DFT results

formula & space group & case & functional & remark & result & experiment \\
\hline
proustite Ag$_3$AsS$_3$ & - & n-type carriers & r2SCAN + spin-orbit coupling & - & Seebeck coefficient α for a doping density of 1e+18/cm³ at 900 K -698 μV/K; Seebeck coefficient α for a doping density of 1e+19/cm³ at 900 K -501 μV/K; Seebeck coefficient α for a doping density of 1e+20/cm³ at 900 K -306 μV/K; Seebeck coefficient α for a doping density of 1e+21/cm³ at 900 K -126 μV/K & - \\
TeP$_2$O$_6$F$_2$ & #147 & neutral fluorine vacancy, supercell of 33 atoms & r2SCAN+D3(BJ) & - & average outward relaxation of the first-neighbor shell around the defect -0.092 Å; max. displacement of host atoms 0.487 Å & - \\
Al$_3$Ti$_6$CN$_2$ & #12 & using the Hf$_6$Al$_3$CN$_2$ cell parameters & r²SCAN & - & frequency of the lowest Γ-point optical mode (negative values denote imaginary frequencies) 125.8 cm⁻¹ & - \\
C$_{10}$H$_8$Br$_2$CdCl$_2$N$_2$ & #14 & - & r2SCAN + spin-orbit coupling & - & r2SCAN band gap with spin-orbit coupling 3.78 eV & - \\
ZrTi3Ru2 & P4/mmm & - & r²SCAN & - & Zr 4d PDOS at E$_F$ (states/eV/Zr atom) 0.83; Ti 3d PDOS at E$_F$ (states/eV/Ti atom) 0.67; Ru 4d PDOS at E$_F$ (states/eV/Ru atom) 0.17 & - \\
Mn$_5$B$_6$ & #65 & - & r²SCAN & - & percentage change in lattice constant a for a volume change of 1% 0.26; percent change in lattice parameter b per 1% change in volume 0.32; percentage change in lattice constant c for a volume change of 1% 0.43 & - \\
Na2Sr2Tl & I4/mmm & - & r²SCAN & - & magnitude of e²qQ/h at the Sr site 11.4 MHz; highest Sr NQR frequency 1.91 MHz; V$_{zz}$(Tl) -12.0 ×10²¹ V/m²; η of the EFG at Tl 0.00 & - \\
tetragonal rutile SnO$_2$ & - & substitutional palladium impurity at the tin site, x_Pd = 6.25% & MGGAC & - & calculated maximum gap around the Fermi energy 2.540 eV; calculated energy of the lowest unoccupied state relative to the highest occupied state 2.540 eV & undoped SnO2 (tetragonal, P42/mnm): band gap = 3.6 eV \\
C$_3$H$_5$NO & #14 & - & r2SCAN+rVV10 & - & calculated E$_{gap}$ 4.06 eV & - \\
Ag$_2$Li$_3$NaSb$_2$ & #115 & - & Meep, on r2SCAN with the gap of HSE06 & - & WGP ER (λ = 365 nm) 51.7 dB; wire-grid transmittance T at λ = 365 nm 58 % & - \\
CuNO$_3$ & #167 & - & r²SCAN & - & Cu RMS displacement per axis at 298 K 0.122 Å; N RMS displacement per axis at 298 K 0.108 Å; O RMS displacement per axis at 298 K 0.123 Å & - \\
orthorhombic Y₃MnS₆ & Cmc2₁ & - & r²SCAN & - & elastic modulus c$_{11}$ 129 GPa; elastic modulus c$_{12}$ 39.4 GPa; elastic modulus c$_{13}$ 45.5 GPa; elastic modulus c$_{22}$ 109 GPa; elastic modulus c$_{23}$ 36.4 GPa; elastic modulus c$_{33}$ 132 GPa & - \\
AlGaTe$_3$ & #9 & substitutional nitrogen impurity at the tellurium site, site at 0.36 0.42 0.62, multiplicity 4, Wyckoff letter a & HSE & - & (0/-) charge transition level above the VBM 0.04 eV; (0/-) charge transition level below the CBM 1.36 eV & - \\
KInBrCl & P4mm & - & r2SCAN+rVV10 & - & magnitude of e²qQ/h at the In site 49.2 MHz; highest In NQR frequency 8.20 MHz; V$_{zz}$(Br) -6.38 ×10²¹ V/m²; η of the EFG at Br 0.00; magnitude of e²qQ/h at the Br site 47.7 MHz; highest Br NQR frequency 23.8 MHz & - \\
AlLiNa$_2$P$_2$ & #64 & n-type carriers & HSE06 + spin-orbit coupling & - & maximum power factor per unit relaxation time (PF/τ) at 300 K 12 ×10¹⁰ W/(m K² s); maximum power factor per unit relaxation time (PF/τ) at 600 K 25 ×10¹⁰ W/(m K² s); maximum power factor per unit relaxation time (PF/τ) at 900 K 40 ×10¹⁰ W/(m K² s) & - \\
InKSe & #63 & - & HSE & - & formation energy from the elements -0.90 eV per atom & - \\
C$_{26}$H$_{10}$F$_4$S$_4$ & #14 & pressurized to 1 GPa & r2SCAN+D3(BJ) & without LO-TO splitting & highest phonon wavenumber at q = 0 (without LO–TO splitting) 3249 cm⁻¹ & - \\
Zn$_2$CuPt$_3$ & #123 & - & r²SCAN & - & density of states at the Fermi level 0.28 per eV per atom & - \\
BaMoO3 & C2221 & - & r2SCAN+U and PBEsol+U & - & position of the strongest infrared absorption band 514 cm⁻¹; maximum IR mode intensity 688 km/mol; total integrated IR intensity 5587 km/mol; highest polar LO phonon frequency 725 cm⁻¹ & - \\
NiPdRb$_2$H$_6$ & #164 & using the K$_2$PdNiH$_6$ cell parameters & MACE-MPA-0 (machine-learned potential) & - & G$_H$ 16.43 GPa; isotropic Young's modulus in the Voigt–Reuss–Hill (VRH) scheme 43.74 GPa; elastic constant C$_{11}$ 54.40 GPa; elastic constant C$_{12}$ 32.88 GPa; elastic constant C$_{13}$ 15.18 GPa; elastic constant C$_{33}$ 184.2 GPa & - \\
naumannite (Ag$_2$Se) & - & - & r²SCAN & - & Ag 4d PDOS at E$_F$ (states/eV/Ag atom) 0.007; Se 4p PDOS at E$_F$ (states/eV/Se atom) 0.035 & - \\
C14H14O3 & P-1 & - & r2SCAN+rVV10 & - & average Bader charge of C 0.20 e; average Bader charge of H 0.06 e; average Bader charge of O -1.19 e & - \\
a-O-Ga (40 at.% Ga, balance O) & - & substitutional chlorine impurity at the oxygen site, site-averaged, E$_F$ at the VBM, chemical potentials referenced to molecular Cl$_2$ and O$_2$ & HSE & this method failed its lab check; a learned potential made the glass & formation energy of the +1 charge state -0.43 eV & - \\
Ca2CeO4 & Pbam & - & r²SCAN & - & mass per unit volume 4.66 g/cc; energy relative to competing phases 39 meV atom⁻¹; cohesive energy E$_c$ 6.18 eV per atom & - \\
Au$_3$Pt$_3$Mg$_2$ & #47 & - & r²SCAN & - & unscreened free-carrier plasma energy ħω_p 5.23 eV; smallest principal value of unscreened ħω_p 5.12 eV; −ε$_1$/ε$_2$ at 633 nm 0.18; total solar absorptance of an opaque surface 37 %; VLT (10 nm film) 18 %; bandwidth of hyperbolic dispersion 0.00 eV & - \\
SrCaNF & R3m & Li on Ca's site & r2SCAN with HSE06 band edges & further charges may be stable & zero-phonon line (ZPL) for electron capture at q = 0 2.07 eV; lattice relaxation energy for electron capture by the 0 charge state 0.62 eV; mean energy of the phonons coupled to electron capture by a center of charge 0 44 meV; lower-bound estimate of the Huang–Rhys parameter S for electron trapping in charge state 0 14.0; classical activation energy for non-radiative electron capture by a centre of charge 0 0.84 eV; peak emission energy E$_{em}$ for electron capture at charge 0 (if radiative) 1.45 eV & - \\
RbNpTeSe & R3m & - & r2SCAN+rVV10 & - & hull distance 28 meV atom⁻¹; cohesive energy E$_c$ 4.32 eV per atom; mass per unit volume 6.19 g/cc; formation energy E$_f$ calculated with spin–orbit coupling (SOC) -1.530 eV per atom & - \\
GaIn$_2$N$_2$As & #156 & - & GGA-PBEsol & - & frequency of the lowest Γ-point optical mode (negative values denote imaginary frequencies) 40.03 cm⁻¹ & - \\
NpI$_4$O$_{12}$ & #86 & - & r2SCAN+rVV10 & elastically unstable & mass per unit volume 6.15 g/cc & - \\
ZrPt5Si & P4/mmm & Pt migration by the interstitial mechanism, path: the easiest & r2SCAN on a learned potential's paths & - & migration energy ΔE$_m$ 1.31 eV & - \\
Ga$_3$Co$_4$Fe & #166 & substitutional nickel impurity at the cobalt site (8-fold site), 1 in every 16 substituted & GGA-PBEsol & - & substitution energy E$_{sub}$ -0.05 eV & - \\
LaLu$_{0.125}$Sc$_{0.875}$O$_3$ & #62 & random solid solution & HSE & - & energy gap E$_g$ from the VBM to the CB valley at k ≈ (0.05, 0.04, 0.25) 5.97 eV; band gap to the lowest conduction band at (0.5, 0, 0.5) on the Brillouin zone boundary 6.26 eV & - \\